First-principles data

Within r2SCAN, monoclinic LiBaB$_{3}$S$_{6}$ (space group Cc) is found to have a powder SHG coefficient of 4.03 pm/V, a maximum second-order NLO coefficient d for co-polarized fundamental and SH waves of 6.42 pm/V and a Miller's rule coefficient Δ of 0.153 pm/V.
Within r2SCAN, cubic Zn$_{4}$P$_{6}$N$_{12}$S (space group I-43m) is found to have a powder SHG coefficient of 2.56 pm/V, a maximum second-order NLO coefficient d for co-polarized fundamental and SH waves of 3.49 pm/V, a refr. index of 2.055 and a Miller's rule coefficient Δ of 0.076 pm/V.